Simulation summary

Calculations on orthorhombic Cu2O3Zn (space group Pmmn) with r2SCAN meta-GGA yield a density of states within about 0.4 eV of the Fermi level of 0.329 states/eV per atom.